Simulation summary

According to r2SCAN meta-GGA, Rh₄ScCa₂As₃ (space group P4̄m2, tetragonal) has a B0 of 126 GPa.

At the r2SCAN meta-GGA level, Fe₈HfSc₃ (space group R3m, rhombohedral) shows a B0 of 137 GPa.

According to r2SCAN meta-GGA, In₅NiSr (space group P4/mmm, tetragonal) has a B0 of 53 GPa.

According to r2SCAN meta-GGA, K2SrBe2F8 (space group R-3m) has a B0 of 50 GPa.